DFT results

compound, space group, theory, result
DyO6PuSr2, #14, r2SCAN+U, non-4f contribution to the total magnetic moment 0.00 μB per formula unit
Ho6Mn23, #225, r²SCAN, non-4f contribution to the total magnetic moment 34.86 μB per formula unit; magnetization excluding 4f moments 0.80 T; percent spin polarization at the Fermi level excluding 4f moments 80
FeN3Sm2, #71, r²SCAN, non-4f contribution to the total magnetic moment 0.00 μB per formula unit
O4Pd2Pr, #88, r²SCAN, non-4f contribution to the total magnetic moment 0.31 μB per formula unit; magnetization excluding 4f moments 0.041 T; percent spin polarization at the Fermi level excluding 4f moments -31